compound, symmetry, method, largest Pockels coefficient [pm/V], largest n3r [pm/V], largest n3r over the permittivity along the field [pm/V]
MgGaAlTeSe3, P1, r2SCAN and r2SCAN+rVV10, 4.74, 69.6, 7.97
MgZnS2, Cm, DFT (r2SCAN), 1.08, 10.5, 1.43